Crystal & Space group & Theory & Bulk elastic modulus [GPa] \\
\hline
LiIrGaAl & F$\bar{4}$3m, no. 216 & r²SCAN & 147 \\